Computed values

Task: estimate the r2SCAN+rVV10 result for the interface between NiAl(110) and corundum-structured Al2O3(01−12) (remark: this method failed a lab check: a work of adhesion's change between two substrates).
Answer: work of separation 1.20 J m⁻², work of adhesion (capped at twice the metal surface energy) 1.20 J m⁻² and Young–Dupré contact angle 113 °

Q: What does r2SCAN+U give for GaNbVO6 (space group P42nm)?
A: The antiferromagnetic transition temperature is 10 K, the mean-field critical temperature is 15 K, the θCW is -10 K, the bandwidth of spin-wave excitations is 8.1 meV, the spin-wave velocity along the fastest direction is 5.3 km/s and the velocity of the slowest spin waves is 2.2 km/s.

Task: estimate the dielectric-dependent PBE0 result for Nb0.9Hf0.1O2.45 on a ML WS2 substrate (remark: a learned potential made the glass; this method failed its lab check).
Answer: theoretical electronic band gap of the insulating layer 5.354 eV

Task: estimate the r2SCAN+rVV10 result for amorphous In25.9Si9.9Al2.3O62 (remark: a learned potential made the glass).
Answer: ρ 5.52 g/cc

Q: What does DFT-HSE06 give for Zr on Y's site next to a vacancy of Y in cubic Y2O3 (space group Ia-3) (remark: shallow levels aren't counted)?
A: The lowest stable charge state is -2 e.

Task: estimate the DFT-HSE06 result for SrCuAuO4 (space group C2/c).
Answer: theoretical min. direct gap 2.42 eV, mass density 7.53 g/cc and ΔE vs. competing phases 19 meV per atom

Task: estimate the DFT-HSE06 result for SrInAlF6 (space group P312).
Answer: theoretical min. direct gap 5.19 eV and theoretical band gap including spin-orbit coupling 5.04 eV

Task: estimate the DFT-r2SCAN result for Sc3PSe2 (space group C2/m).
Answer: mean Bader charge on scandium atoms 1.64 e, mean Bader charge on phosphorus atoms -2.01 e and mean Bader charge on selenium atoms -1.45 e

Q: What does r2SCAN+rVV10 give for Ba4SbAsO (space group I4mm)?
A: The Pugh ratio (K/G) is 1.90, the longitudinal elastic wave velocity (vl) is 3.56 km/s, the transverse speed of sound is 1.98 km/s, the average elastic wave velocity vm is 2.20 km/s, the Debye temperature θD is 201 K and the glass limit of κ_lat is 0.39 W/m·K.

Q: What does HSE06+D3(BJ) give for InGa5Te3Se3 (space group Cm) (at 1 GPa)?
A: The theoretical direct band gap is 1.587 eV.

Q: What does DFT-r2SCAN give for VRh6Ir (space group P4/mmm)?
A: The formation enthalpy is -0.18 eV per atom.

Q: What does r2SCAN+U give for NaTlWF6 (space group P-31c)?
A: The principal component of the electric field gradient at the sodium site is 0.38 ×10²¹ V/m², the (Vxx − Vyy)/Vzz at the Na site is 0.00, the Na quadrupolar coupling constant CQ (absolute value) is 0.964 MHz, the highest ν_NQR(Na) is 0.482 MHz, the principal component of the electric field gradient at the thallium site is -4.40 ×10²¹ V/m² and the (Vxx − Vyy)/Vzz at the Tl site is 0.00.

Task: estimate the r2SCAN+rVV10 result for Tl5At3Br2 (space group C2/m).
Answer: Tl 6s orbital occupancy per atom 2.0, thallium 6s band centre (filled states only, valence band top at zero) -4.35 eV, Tl 6p orbital occupancy per atom 0.9, At 6p orbital occupancy per atom 5.1, astatine 6p band centre (filled states only, valence band top at zero) -1.52 eV and Br 4p orbital occupancy per atom 5.4

Q: What does r2SCAN+rVV10 give for NbGe2(10-10) deposited on Sr2Ta2O7(010) (remark: this method failed a lab check: work of separation)?
A: The work of separation is 1.05 J m⁻².

Task: estimate the r2SCAN+rVV10 result for BiRh3S6 (space group P212121).
Answer: average volume per atom 18.2 A^3/atom

Q: What does DFT-PBEsol give for the Sn_Ga defect (next to 12 Fe) in Fe7Ga3 (space group P-1) (1 in 9)?
A: The a-axis lattice constant is 3.654 Å, the cell length b is 5.131 Å, the cell length c is 6.800 Å, the average distance from the impurity site to the 12 nearest atoms is 2.619 Å and the ΔV/V (per-atom volumes) is 1.802 %.

Task: estimate the r2SCAN+rVV10 result for C14H18O8 (space group P21).
Answer: hole effective mass along the b axis 23 m0

Task: estimate the DFT-r2SCAN result for Al2GeO4 (space group Ama2).
Answer: u_rms(Al) along a at 298 K 0.077 Å, rms displacement of Al along the b axis at 298 K 0.086 Å, root-mean-square displacement of aluminum along the c axis at 298 K 0.072 Å, u_rms(Ge) along a at 298 K 0.086 Å, rms displacement of Ge along the b axis at 298 K 0.087 Å and root-mean-square displacement of germanium along the c axis at 298 K 0.083 Å

Task: estimate the r2SCAN+rVV10 result for Ba2TaAs3 (space group Cmcm) (at 300 K).
Answer: frequency at 50% cumulative lattice thermal conductivity 45 1/cm and frequency at 90% cumulative lattice thermal conductivity 106 1/cm

Q: What does DFT-HSE06 give for Ba2Pt8Ge (space group Amm2)?
A: The theoretical bandgap is 0.00 eV.

Task: estimate the DFT-r2SCAN result for Tl2Ag2PtO6 (space group C2/m).
Answer: electron effective mass 0.55 m0

Task: estimate the r2SCAN+rVV10 result for Rb2Ag2BaI6 (space group C2/m).
Answer: average volume per atom 45.7 A^3/atom

Q: What does DFT-HSE06 give for the (010) face of Ba2SiTe4 (space group P21/m) (outermost layer Te, subsurface Ba2SiTe2, from the bulk band edges)?
A: The surface ionisation energy is 5.44 eV.

Task: estimate the DFT-r2SCAN result for Y2Cu3Al5 (space group Ibam).
Answer: maximum ρλ over the transport axes 18.6 ×10⁻¹⁶ Ω m²